Computed values

MnTcO3 (manganese technetium oxide) in R3c was studied in r²SCAN+U, where its μ_0M of the weak FM component equals 4.8 mT.
Within r²SCAN, the La-Pd-Ag compound La2PdAg in P21/m is found to have an elastic stiffness constant C44 of 13.5 GPa, an elastic stiffness constant C55 of 10.7 GPa, an elastic stiffness constant C66 of 16.3 GPa, an elastic stiffness constant C15 of 2.6 GPa, an elastic stiffness constant C25 of 2.5 GPa and an elastic stiffness constant C35 of -2.2 GPa.
Within RPA+ on r²SCAN's orbitals, C migration by the interstitial mechanism in Al2O3 (corundum, charge -2) (remark: this method missed its lab check) is found to have an E_mig for diffusion in three dimensions of 2.22 eV.
Y3Ru3Ga in Cmcm was studied in r²SCAN, where its imaginary part of the interband dielectric function at 3 eV equals 16 and its imaginary part of the interband dielectric function at 5 eV equals 7.0.
Within r²SCAN with HSE06 band edges, a v_{Mg} center in MgZn3O4 (magnesium zinc oxide) in Cm (in the growth regime where the defect forms most readily) (remark: further charges may be stable) is found to have an E_form at the VBM (q = +3) of 4.70 eV, an E_form at the VBM (q = +2) of 3.73 eV, an E_form at the VBM (q = +1) of 4.45 eV, an E_form at the VBM (q = -1) of 5.28 eV and an E_form at the VBM (q = -2) of 7.08 eV.
Within r²SCAN+rVV10, SrCoSi in P4/nmm is found to have an average volume of strontium atoms by Bader partitioning of 25.3 Å³, an average volume of cobalt atoms by Bader partitioning of 14.7 Å³ and an average volume of silicon atoms by Bader partitioning of 27.5 Å³.
Within r²SCAN+U, Ra2Cu2VF12 (radium copper vanadium fluoride) in P-1 is found to have an energy above the convex hull of 2 meV per atom, a calculated density of 5.95 g/cm^3 and an E_form (SOC) of -3.070 eV atom⁻¹.
Within HSE06+SOC, free holes in V2O5 (vanadium oxide) in P21/c (remark: The holes are so heavy that they may hop rather than move in bands, which the calculation assumes) is found to have a (PF/τ)_max (300 K) of 17 ×10¹⁰ W/(m K² s), a (PF/τ)_max (600 K) of 22 ×10¹⁰ W/(m K² s) and a (PF/τ)_max (900 K) of 22 ×10¹⁰ W/(m K² s).
Within GGA-PBEsol, Sc2FeSi2 (scandium iron silicide) in C2/m is found to have a volume per atom of 16 Å^3/atom.
CoNi2PdN (cobalt nickel palladium nitride) in P4/mmm was studied in r²SCAN, where its product of resistivity and electron mean free path along the least favourable axis equals 12.0 ×10⁻¹⁶ Ω m² and its spin polarization P of the electric current equals 11 %.
Y6SbAs2S3 in C2/m was studied in r²SCAN, where its absolute value of eQV_zz/h at the arsenic nucleus equals 14.7 MHz and its frequency of the uppermost As NQR line equals 7.35 MHz.
Within r²SCAN, Cu as a dilute alloying solute in Ba-Ag-Sn compound BaAg2Sn2 in I4/mmm (remark: it replaces Ag; with a chemical potential of -0.04 eV for the replaced atom) is found to have a heat of solution ΔH_sol from the pure element of 0.21 eV.